Calculations on Ti4Mo2ZnGe (P4/mmm) with r²SCAN yield a unit-cell volume of 123.4 Å³ and a number of formula units Z of 1. Calculations on BGaV2 (P63/mmc, #194) with MACE-MPA-0 (machine-learned potential) yield a unit-cell volume of 100.7 Å³ and a number of formula units Z of 2. With SevenNet-0 (machine-learned potential), we obtain for L12 NiPt3 (Pm-3m, #221) a unit-cell volume (4 atoms) of 58.25 Å³. Calculations on CuLa4Mg (P4/mmm, #123) with GGA-PBEsol yield a unit-cell volume of 171.8 Å³ and a number of atoms in the cell of 6.